Computed values

Ir1 Ni2 Zr1 (Pmmn, No. 59); r2SCAN; formation energy relative to the convex hull 39 meV per atom; atomization energy per atom 6.05 eV atom⁻¹; DOS at the Fermi level 0.66 per eV per atom; bare Sommerfeld coefficient 6.24 mJ/(mol K²); density 11.89 g cm⁻³; DFT+SOC formation energy -0.520 eV atom⁻¹
Ir4 Pd1 Ta5 (P4/mmm, No. 123); r2SCAN; formation energy relative to the convex hull 37 meV per atom; atomization energy per atom 7.82 eV atom⁻¹; DOS at the Fermi level 0.69 per eV per atom; bare Sommerfeld coefficient 16.3 mJ/(mol K²); density 18.6 g cm⁻³; DFT+SOC formation energy -0.580 eV atom⁻¹
Sb4Te2Se (R-3m); r2SCAN+rVV10; formation energy relative to the convex hull 4 meV per atom; atomization energy per atom 2.83 eV atom⁻¹; DOS at the Fermi level 0.04 per eV per atom; bare Sommerfeld coefficient 0.63 mJ/(mol K²); density 6.28 g cm⁻³; DFT+SOC formation energy -0.128 eV atom⁻¹
Bi1 Ge4 Ni2 Y4 (C2/m, No. 12); r2SCAN; formation energy relative to the convex hull 66 meV per atom; atomization energy per atom 4.78 eV atom⁻¹; DOS at the Fermi level 0.35 per eV per atom; bare Sommerfeld coefficient 9.1 mJ/(mol K²); density 7.18 g cm⁻³; DFT+SOC formation energy -0.812 eV atom⁻¹
TiPt4 (P4/mmm); r2SCAN; formation energy relative to the convex hull 3 meV per atom; atomization energy per atom 6.24 eV atom⁻¹; DOS at the Fermi level 0.45 per eV per atom; bare Sommerfeld coefficient 5.35 mJ/(mol K²); density 18.2 g cm⁻³; DFT+SOC formation energy -0.740 eV atom⁻¹
Cr1 Ir2 Ni1 (I4/mmm, No. 139); r2SCAN; formation energy relative to the convex hull 79 meV per atom; atomization energy per atom 5.71 eV atom⁻¹; DOS at the Fermi level 0.89 per eV per atom; bare Sommerfeld coefficient 8.44 mJ/(mol K²); density 15.84 g cm⁻³; DFT+SOC formation energy -0.116 eV atom⁻¹
Ti6IrAu (Pm-3); r2SCAN; formation energy relative to the convex hull 3 meV per atom; atomization energy per atom 5.33 eV atom⁻¹; DOS at the Fermi level 0.73 per eV per atom; bare Sommerfeld coefficient 13.76 mJ/(mol K²); density 8.72 g cm⁻³; DFT+SOC formation energy -0.520 eV atom⁻¹
TiFeRuAl (F-43m); r2SCAN; formation energy relative to the convex hull 56 meV per atom; atomization energy per atom 5.35 eV atom⁻¹; DOS at the Fermi level 0.28 per eV per atom; bare Sommerfeld coefficient 2.64 mJ/(mol K²); density 7.20 g cm⁻³
In1 Ir1 Rh1 Y1 (F-43m, No. 216); r2SCAN; formation energy relative to the convex hull 90 meV per atom; atomization energy per atom 5.47 eV atom⁻¹; DOS at the Fermi level 0.25 per eV per atom; bare Sommerfeld coefficient 2.32 mJ/(mol K²); density 11.45 g cm⁻³; DFT+SOC formation energy -0.681 eV atom⁻¹
Nb3 Ru1 V2 (Cmmm, No. 65); r2SCAN; formation energy relative to the convex hull 58 meV per atom; atomization energy per atom 5.99 eV atom⁻¹; DOS at the Fermi level 0.87 per eV per atom; bare Sommerfeld coefficient 12.30 mJ/(mol K²); density 8.50 g cm⁻³
Cl8 Cs1 Cu2 Pt1 (R-3, No. 148); r2SCAN+U+rVV10; formation energy relative to the convex hull 92 meV per atom; DOS at the Fermi level 0.49 per eV per atom; bare Sommerfeld coefficient 13.8 mJ/(mol K²); density 4.17 g cm⁻³; DFT+SOC formation energy -0.926 eV atom⁻¹
LiSmEuS3 (C2/m); r2SCAN; formation energy relative to the convex hull 0.0 meV per atom; DOS at the Fermi level 0.28 per eV per atom; bare Sommerfeld coefficient 4.02 mJ/(mol K²); density 4.97 g cm⁻³; total magnetic moment without the Sm 4f contribution 0.00 μB per formula unit
Al1 S6 Ti3 (C2/c, No. 15); r2SCAN; formation energy relative to the convex hull 59 meV per atom; atomization energy per atom 5.02 eV atom⁻¹; DOS at the Fermi level 0.06 per eV per atom; bare Sommerfeld coefficient 1.4 mJ/(mol K²); density 3.36 g cm⁻³
AgCu2SnTe4 (I-42m); r2SCAN+rVV10; formation energy relative to the convex hull 11 meV per atom; atomization energy per atom 3.25 eV atom⁻¹; DOS at the Fermi level 0.45 per eV per atom; bare Sommerfeld coefficient 8.48 mJ/(mol K²); density 6.24 g cm⁻³; DFT+SOC formation energy -0.131 eV atom⁻¹
Au1 Si1 Y2 (P2_1/m, No. 11); r2SCAN; formation energy relative to the convex hull 43 meV per atom; atomization energy per atom 4.97 eV atom⁻¹; DOS at the Fermi level 0.75 per eV per atom; bare Sommerfeld coefficient 7.08 mJ/(mol K²); density 7.15 g cm⁻³; DFT+SOC formation energy -0.909 eV atom⁻¹
Au5Sb (C2/m); r2SCAN; formation energy relative to the convex hull 91 meV per atom; atomization energy per atom 3.20 eV atom⁻¹; DOS at the Fermi level 0.29 per eV per atom; bare Sommerfeld coefficient 4.02 mJ/(mol K²); density 16.28 g cm⁻³; DFT+SOC formation energy 0.088 eV atom⁻¹
Co2FeS4 (P4122); r2SCAN; formation energy relative to the convex hull 55 meV per atom; atomization energy per atom 4.20 eV atom⁻¹; DOS at the Fermi level 0.20 per eV per atom; bare Sommerfeld coefficient 3.36 mJ/(mol K²); density 4.47 g cm⁻³
Sb4Te3 (R-3m); r2SCAN+rVV10; formation energy relative to the convex hull 2 meV per atom; atomization energy per atom 2.76 eV atom⁻¹; DOS at the Fermi level 0.04 per eV per atom; bare Sommerfeld coefficient 0.63 mJ/(mol K²); density 6.41 g cm⁻³; DFT+SOC formation energy -0.085 eV atom⁻¹
In2 Sc3 Ti3 (Pm, No. 6); r2SCAN; formation energy relative to the convex hull 34 meV per atom; atomization energy per atom 4.15 eV atom⁻¹; DOS at the Fermi level 0.48 per eV per atom; bare Sommerfeld coefficient 9.04 mJ/(mol K²); density 5.04 g cm⁻³
Au3 Ni13 (Amm2, No. 38); r2SCAN; formation energy relative to the convex hull 103 meV per atom; atomization energy per atom 4.32 eV atom⁻¹; DOS at the Fermi level 1.15 per eV per atom; bare Sommerfeld coefficient 43.4 mJ/(mol K²); density 11.75 g cm⁻³; DFT+SOC formation energy 0.088 eV atom⁻¹
PrCo2Ga8 (Pbam); r2SCAN; formation energy relative to the convex hull 25 meV per atom; DOS at the Fermi level 0.31 per eV per atom; bare Sommerfeld coefficient 8.0 mJ/(mol K²); density 7.68 g cm⁻³
Al1 Cu1 Mg3 Pt1 Y3 (P-6, No. 174); r2SCAN; formation energy relative to the convex hull 10 meV per atom; atomization energy per atom 3.94 eV atom⁻¹; DOS at the Fermi level 0.73 per eV per atom; bare Sommerfeld coefficient 15.48 mJ/(mol K²); density 5.19 g cm⁻³; DFT+SOC formation energy -0.527 eV atom⁻¹
PdZrTe2 (P21/c); r2SCAN+rVV10; formation energy relative to the convex hull 23 meV per atom; atomization energy per atom 4.72 eV atom⁻¹; DOS at the Fermi level 0.12 per eV per atom; bare Sommerfeld coefficient 1.16 mJ/(mol K²); density 6.96 g cm⁻³; DFT+SOC formation energy -0.854 eV atom⁻¹
Ga1 Pt3 Zn2 (Cmmm, No. 65); r2SCAN; formation energy relative to the convex hull 30 meV per atom; atomization energy per atom 4.43 eV atom⁻¹; DOS at the Fermi level 0.20 per eV per atom; bare Sommerfeld coefficient 2.82 mJ/(mol K²); density 15.17 g cm⁻³; DFT+SOC formation energy -0.594 eV atom⁻¹
Ir3 Pt1 Sb4 Sr2 (P-4m2, No. 115); r2SCAN; formation energy relative to the convex hull 54 meV per atom; atomization energy per atom 4.72 eV atom⁻¹; DOS at the Fermi level 0.46 per eV per atom; bare Sommerfeld coefficient 10.9 mJ/(mol K²); density 10.59 g cm⁻³; DFT+SOC formation energy -0.619 eV atom⁻¹
O19 Os4 Sr7 (C2/m, No. 12); r2SCAN; formation energy relative to the convex hull 0.0 meV per atom; atomization energy per atom 5.52 eV atom⁻¹; DOS at the Fermi level 0.28 per eV per atom; bare Sommerfeld coefficient 19.5 mJ/(mol K²); density 7.14 g cm⁻³; DFT+SOC formation energy -2.219 eV atom⁻¹
Cr1 Nb2 Pt9 (P4/mmm, No. 123); r2SCAN; formation energy relative to the convex hull 19 meV per atom; atomization energy per atom 6.20 eV atom⁻¹; DOS at the Fermi level 0.28 per eV per atom; bare Sommerfeld coefficient 7.9 mJ/(mol K²); density 17.82 g cm⁻³; DFT+SOC formation energy -0.560 eV atom⁻¹
Cs2 I6 Na1 Yb1 (Fm-3m, No. 225); r2SCAN+rVV10; formation energy relative to the convex hull 15 meV per atom; atomization energy per atom 2.95 eV atom⁻¹; DOS at the Fermi level 0.63 per eV per atom; bare Sommerfeld coefficient 14.8 mJ/(mol K²); density 4.64 g cm⁻³; DFT+SOC formation energy -1.585 eV atom⁻¹
Hf1 Pt12 Sn3 (P4/mmm, No. 123); r2SCAN; formation energy relative to the convex hull 0.0 meV per atom; atomization energy per atom 5.86 eV atom⁻¹; DOS at the Fermi level 0.26 per eV per atom; bare Sommerfeld coefficient 9.9 mJ/(mol K²); density 18.36 g cm⁻³; DFT+SOC formation energy -0.551 eV atom⁻¹
Bi4 Sc1 Y2 Zr1 (P2/m, No. 10); r2SCAN+rVV10; formation energy relative to the convex hull 49 meV per atom; atomization energy per atom 4.50 eV atom⁻¹; DOS at the Fermi level 0.34 per eV per atom; bare Sommerfeld coefficient 6.48 mJ/(mol K²); density 8.32 g cm⁻³; DFT+SOC formation energy -0.843 eV atom⁻¹
Ir1 Pd2 Sc4 Sn1 (R-3m, No. 166); r2SCAN; formation energy relative to the convex hull 34 meV per atom; atomization energy per atom 5.24 eV atom⁻¹; DOS at the Fermi level 0.52 per eV per atom; bare Sommerfeld coefficient 9.76 mJ/(mol K²); density 7.82 g cm⁻³; DFT+SOC formation energy -0.901 eV atom⁻¹
Cr1 Nb1 Si4 (C2/m, No. 12); r2SCAN; formation energy relative to the convex hull 113 meV per atom; atomization energy per atom 5.05 eV atom⁻¹; DOS at the Fermi level 0.33 per eV per atom; bare Sommerfeld coefficient 4.68 mJ/(mol K²); density 5.40 g cm⁻³